Simulation summary

Q: What does a photodiode's simulation (drift-diffusion, with HSE06's gap and AMSET on r2SCAN's bands) give for the tin tungsten oxide Sn$_{2}$WO$_{5}$ in P2$_{1}$/c?
A: The photodetector bandwidth is 0.24 GHz, the bandwidth-efficiency product is 0.24 GHz, the saturation photocurrent density is 29.7 A/cm² and the quantum efficiency at a wavelength of 248 nm is 100 %.

Q: What does a photodiode's simulation (drift-diffusion, with HSE06's gap and AMSET on r2SCAN's bands) give for the silver indium gallium oxide Ag$_{2}$InGaO$_{4}$ in R-3m (wavelength: 355, thickness: 2000, diameter: 80, bias: 5, gap: HSE06, bands: semilocal)?
A: The photodetector bandwidth is 2.85 GHz, the quantum efficiency at a wavelength of 355 nm is 73 %, the bandwidth-efficiency product is 2.09 GHz and the saturation photocurrent density is 428.2 A/cm².

Q: What does a photodiode's simulation (drift-diffusion from r2SCAN and HSE06, with an input set by hand) give for AgBCd$_{2}$O$_{4}$ in I-42m (wavelength: 355, thickness: 2000, diameter: 50, bias: 3, gap: HSE06, bands: semilocal, electron mobility: 174) (remark: with an input set by hand)?
A: The photodetector bandwidth is 6.05 GHz, the quantum efficiency at a wavelength of 355 nm is 100 %, the bandwidth-efficiency product is 6.05 GHz and the saturation photocurrent density is 309.4 A/cm².

Task: estimate the a photodiode's simulation (drift-diffusion, with HSE06's gap and AMSET on r2SCAN's bands) result for As$_{2}$GeS in Pmn2$_{1}$ (wavelength: 670, thickness: 2500, diameter: 30, bias: 5, gap: HSE06, bands: semilocal).
Answer: photodetector bandwidth 8.78 GHz, quantum efficiency at a wavelength of 670 nm 100 %, bandwidth-efficiency product 8.78 GHz and saturation photocurrent density 776.5 A/cm²